DFT results

Si0.09375Ge0.90625/ZnS0.75Se0.0625Te0.1875 on GaAs(110); HSE06+SOC (remark: this method failed a lab check: barrier for electrons); conduction band lineup (second layer measured from the first layer): 0.0159 eV
melt-quenched amorphous BCNH (atomic ratio B:C:N:H = 43:26:9:22, 2.333 g/cm3); r2SCAN with HSE06's shift (remark: a learned potential made the glass; this method failed a lab check: refractive index); refractive index at 633 nm: 2.830
Cs₂Se₂Te (Cmc2₁, #36), start: r²SCAN; G₀W₀@r2SCAN; lowest direct QP gap from one-shot GW starting from r2SCAN: 2.14 eV; energy of the minimum direct gap above E_g in r²SCAN-based G₀W₀: 0.02 eV
CrZn₃Zr₄ (P4/mmm, #123); DFT-r2SCAN; unscreened intraband plasma energy: 2.67 eV; lowest unscreened intraband plasma energy over electric-field directions: 1.65 eV; energy of the lowest-lying plasmon: 15.50 eV; fraction of incident sunlight absorbed by an opaque specimen: 45 %; visible transmittance T_vis at a film thickness of 10 nm: 21 %; spectral width of the indefinite-permittivity range: 0.00 eV
C₅H₅Br₂N (Pca2₁, #29); r2SCAN+rVV10; mean Bader effective charge Q_B of C: 0.21 e; mean Bader effective charge Q_B of H: 0.20 e; mean Bader effective charge Q_B of N: -1.36 e; mean Bader effective charge Q_B of Br: -0.34 e
chromium tantalate (P2₁/c, #14); r2SCAN+U; hole effective mass along a direction 12° from [101̄]: 4.2 m0; m*_h,b: 5.5 m0; hole effective mass along a direction 12° from [101]: 5.6 m0
Fe₄NiSb₄ (I4/m, #87), double counting: fixed, kelvin: 600; r2SCAN+DMFT at 600 K with a fixed double counting; magnetic-ion character at the poorer band edge in DMFT, set to 0 if gapless or if a wide band determines the gap: 0.00 %
InNi₂Sc (Pmma, #51); DFT-r2SCAN; optical absorption per unit volume of a small spherical particle in water between 400 and 700 nm: 17 μm²/μm³; optical absorption per unit volume of a small spherical particle in water between 700 and 1350 nm: 5.0 μm²/μm³
WMo2Pt (Ama2); DFT-r2SCAN; enthalpy of formation: -0.07 eV atom⁻¹
PbSe₃SnZn (I4mm, #107); r2SCAN+SOC; enthalpy of formation: -0.46 eV atom⁻¹
Ag₂AlZr₂(102) surface (P4/mbm, #127); DFT-r2SCAN; γ_surf: 1.51 J/m2
Ba₂IrZn (R3m, #160); r2SCAN+rVV10; volume: 36.0 Å³ per atom
niobium oxytriiodide (C2, #5); r2SCAN+rVV10 shifted to the HSE06 gap; calculated onset–gap separation (E_onset − E_gap): 0.35 eV; photon energy hν at the 10 per micron onset of direct absorption: 2.14 eV; absorption coefficient at 589 nm from direct transitions: 7.1 per μm; theoretical maximum power conversion efficiency of a 0.5 μm thick solar cell from direct absorption: 22.5 %
CCo₃Zr₅ (P4/mmm, #123); DFT-r2SCAN (remark: the magnetic order is undecided); highest magnetic moment on any atom: 1.56 μ_B; net magnetization: 0.00 T; spin polarization ratio at the Fermi energy (absolute value): 0.00 %; FM stabilisation energy against the most favourable competing order: -1 meV per magnetic atom
FeMgPd₆ (Cmmm, #65); vdW-DF2; magnetic moment per atom: 0.53 Bohr magnetons per atom
Ga₂HfNi (Cmcm, #63); DFT-PBEsol; enthalpy of formation: -0.59 eV atom⁻¹
K₃S₆ScY₂ (C2/m, #12); r2SCAN+rVV10; potassium phonon band centre: 133 cm-1; yttrium phonon band centre: 150 cm-1; scandium phonon band centre: 199 cm-1; sulfur phonon band centre: 224 cm-1
La₂O₈S₂Ta₃ (Pnnm, #58), F at the O position, site 8h at 0.21 0.72 0.25, in the growth that favours it most; r2SCAN with HSE06 band edges (remark: further charges may be stable); formation energy at the VBM for charge state +1: 0.17 eV; formation energy at the VBM for charge state 0: 1.21 eV
NbIr3 on Ga2AsP(001); DFT-r2SCAN; specific interfacial energy: 0.86 J/m2
Sr6N2Te3 (I4/mmm); r2SCAN+rVV10; strontium phonon band centre: 114 cm-1; nitrogen phonon band centre: 364 cm-1; tellurium phonon band centre: 85 cm-1
Cu₄NbPd (F4̄3m, #216), neutral antisite Cu on the Pd sublattice, 24-atom cell, from the pure elements; DFT-r2SCAN; E_form: 1.20 eV
CaPSc (I4/mmm, #139); DFT-r2SCAN; density of states at the Fermi energy: 0.49 per eV per atom
Br₆LiMn₂Na (R3, #146); r2SCAN+U+rVV10; EFG tensor eigenvalue V_zz for Na: 0.21 ×10²¹ V/m²; EFG asymmetry parameter η at the Na site: 0.00; magnitude of C_Q(Na): 0.528 MHz; highest Na NQR frequency: 0.264 MHz; EFG tensor eigenvalue V_zz for Li: 0.01 ×10²¹ V/m²; EFG asymmetry parameter η at the Li site: 0.00
Ce₃S₈Tl₃U (R3̄m, #166); r2SCAN+rVV10; net magnetization: 0.13 T
Fe₃VZr₂ (R3̄m, #166), at 12 GPa; optB88-vdW+SOC; density of electronic states g(E) within roughly 0.2 eV on either side of the Fermi level: 1.125 states/eV per atom; maximum local spin moment: 1.034 μ_B; maximum absolute site-resolved orbital moment m_orb: 0.046 μ_B
BiGe₃Pd₄Sr₂ (P4̄m2, #115); DFT-r2SCAN; Re(ε) at 633 nm: -10; imaginary part of the relative permittivity at 633 nm: 12
BiP₃Se₂Y₆ (C2/m, #12); DFT-r2SCAN; interband part of Im ε(ω) at a photon energy of 3 eV: 8.2; interband part of Im ε(ω) at a photon energy of 5 eV: 8.4
MnRu₂Ti (P4/mmm, #123); DFT-r2SCAN; interband part of Im ε(ω) at a photon energy of 3 eV: 26; interband part of Im ε(ω) at a photon energy of 5 eV: 14
Cu₂SSnTe₃Zn (Cm, #8); MACE-MPA-0 (machine-learned potential); bulk elastic modulus: 46 GPa
PrOF (R-3m); r2SCAN shifted to the HSE06 gap; refractive index for 589 nm light polarised normal to the c axis: 1.85; refractive index n_c at 589 nm: 1.82
Cu₃Sn (P6₃/mmc, #194), isolated In impurity; DFT-r2SCAN (remark: it replaces Sn; with a chemical potential of 0.0 eV for the replaced atom); solution energy relative to the elemental solute: -0.19 eV
BiPdSbO6 (P-31c); r2SCAN+SOC (remark: The undoped crystal's own electrons and holes change the coefficient by 10 μV/K or more up to 10¹⁸ per cm³ at 900 K, and the second set's often at heavier doping and lower temperature too. Those values hang on the gap, and on giving electrons and holes the same relaxation time. r2SCAN usually makes a gap too narrow. HSE06 gives these bands a gap of 2.10 eV); intrinsic electrical conductivity in the a direction divided by the relaxation time at 900 K: 0.0032 ×10¹⁸ per Ω m s; c-axis electrical conductivity per relaxation time σ/τ of the undoped material at 900 K: 0.0062 ×10¹⁸ per Ω m s